Calculations on BaSrCaWO6 [P-1] with r2SCAN yield a valence-band Fröhlich constant of 9.31 and an average LO phonon energy of 62 meV.
Calculations on Cu2InAlTe4 [I-4] with r2SCAN+rVV10 and r2SCAN yield a valence-band Fröhlich constant of 0.264, a hole polaron binding energy of 6.5 meV and an average LO phonon energy of 24 meV.
With r2SCAN, we obtain for BeGeAsP [Cc] a valence-band Fröhlich constant of 0.107, a hole polaron binding energy of 4.6 meV and an average LO phonon energy of 43 meV.
Calculations on WMoS4 [Cmm2] with r2SCAN+rVV10 and r2SCAN yield a valence-band Fröhlich constant of 0.009, a hole polaron binding energy of 0.38 meV, a hole polaron effective mass of 0.76 m0 and an average LO phonon energy of 42 meV.
Calculations on LaHfF7 [P21] with r2SCAN yield a valence-band Fröhlich constant of 26.0 and an average LO phonon energy of 49 meV.
With r2SCAN, we obtain for zincospiroffite (Zn2Te3O8) a valence-band Fröhlich constant of 7.30 and an average LO phonon energy of 53 meV.
With r2SCAN+rVV10 and r2SCAN, we obtain for strontium hydride iodide (SrHI) [P4/nmm] a valence-band Fröhlich constant of 2.33, a hole polaron binding energy of 88 meV, a hole polaron effective mass of 1.2 m0 and an average LO phonon energy of 36 meV.